{"formula": "MoNiAl", "sg": "P6̄m2, hexagonal", "xc": "DFT-PBEsol", "remark": "without LO-TO splitting", "maximum zone-center phonon frequency (no LO-TO splitting) [cm-1]": 381}
{"formula": "Ca2CdAl7", "sg": "P4mm", "xc": "DFT-PBEsol", "remark": "without LO-TO splitting", "maximum zone-center phonon frequency (no LO-TO splitting) [cm-1]": 405}